Calculated properties

Crystal & Symmetry & Theory & Rashba coefficient of the conduction edge in HSE06 [eV Å] & Share of the conduction edge's spins on one axis in HSE06 [%] & Overall share of the conduction edge's spins on one axis in HSE06 [%] & Valley splitting of the valence edge in HSE06 [meV] & Excess of the least direct gap over the band gap with spin-orbit coupling in HSE06 [eV] \\
\hline
Ba$_{4}$SbTe$_{2}$F$_{7}$ & R3m & HSE06 with spin-orbit coupling & 0.50 & 50 & 50 & 0.000 & 0.00 \\